We ran DFT-r2SCAN on pyrite-type SiN2 (remark: without LO-TO splitting) and found that its highest-frequency Γ mode without LO–TO splitting is 1019 cm-1. When InGa4 in I4/mmm is calculated with DFT-r2SCAN, the average Bader volume of In is 25.1 Å^3 and the average Bader volume of Ga is 19.2 Å^3. When the P2_12_12_1 GeF2 (100)/I-42m Cu2ZnGeS4 (001) interface is calculated with r2SCAN+rVV10, the ideal work of separation is 0.26 J/m2, the minimum distance across the interface d_min is 2.38 Å and the potential step due to the interface dipole is -0.60 eV. We ran DFT-r2SCAN on Ti2V2Rh in I4/mmm, tetragonal and found that its density is 6.86 g/cm^3.